With r2SCAN+rVV10 with HSE06 band edges, we obtain for a vertical GaSe/MoSTe heterostructure of monolayers (remark: this method failed a lab check: barrier for holes) a valence-band offset (MoSTe minus GaSe) of 1.55 eV.
Calculations on a vertical WSe2/PtTe2 heterostructure of monolayers with r2SCAN+rVV10 with HSE06 band edges (remark: this method failed a lab check: barrier for holes) yield a valence-band offset (PtTe2 minus WSe2) of 0.651 eV.
Calculations on a vertical MoTe2/ZrNCl heterostructure of monolayers with r2SCAN+rVV10 with HSE06 band edges (remark: this method failed a lab check: barrier for holes) yield a valence-band offset (ZrNCl minus MoTe2) of -2.375 eV.
Calculations on a vertical MoSe2/Mo0.25W0.75Te2 heterostructure of monolayers with r2SCAN+rVV10 with HSE06 band edges (remark: this method failed a lab check: barrier for holes) yield a valence-band offset (Mo0.25W0.75Te2 minus MoSe2) of 0.725 eV.